| formula | symmetry | theory | result |
|---|---|---|---|
| CuAl₂S₃Br | Cm | PBEsol+U | unit cell volume (14 atoms) 294.0 Å³ |
| Pt₃TeSe₃S₂ | Cm | r²SCAN+D3(BJ) | volume of the conventional unit cell (Z = 2) 380.9 Å³; volume per atom 21.16 Å³ |
| In₃AuP₄ | Pmmm | PBEsol | conventional cell volume (Z = 1) 162.4 Å³; volume per atom 20.30 Å³ |
| tin disulfide (SnS₂) | Pnnm | r2SCAN | unit cell volume 157.6 Å³; number of atoms in the cell 6 |
| Lu₃ZnN | Pm3̄m | r2SCAN | conventional cell volume (5 atoms) 97.95 Å³ |
| EuNiIn₂ | Cmcm | r2SCAN | volume of the conventional unit cell 353.8 Å³; number of atoms in the cell 16 |
| OsO2 | P42/mnm | PBEsol | conventional cell volume (Z = 2) 63.83 Å³ |
| BeCu₂GeS₄ | Aem2 | SevenNet-0 (machine-learned potential) | unit-cell volume (32 atoms) 563.0 Å³ |
| YPt5Al2 | I4/mmm | HSEsol | cell volume 245.6 Å³; number of atoms in the cell 16 |
| Ni2TlS2 | I4/mmm | PBE | conventional cell volume 187.1 Å³; number of formula units Z 2 |
| ScMg₂NbC | P3m1 | r2SCAN | unit cell volume (5 atoms) 91.80 Å³; volume per atom 18.36 Å³ |
| Mn2CoPt5 | Pbam | r2SCAN | volume of the conventional unit cell (16 atoms) 233.3 Å³ |
| Li2SrO2 | P-3m1 | SevenNet-0 (machine-learned potential) | cell volume V 61.40 Å³; number of atoms in the cell 5 |
| yttrium(III) telluride (Y₂Te₃) | P4̄m2 | optB86b-vdW | cell volume V 155.0 Å³; number of atoms in the cell 5 |
| vanadium oxydifluoride (VOF₂) | Fdd2 | PBE | unit cell volume (Z = 16) 1101 Å³ |
| NaIBr₆ | R3̄ | vdW-DF-C09 | cell volume (hexagonal axes) 710.5 Å³; number of atoms in the cell 24 |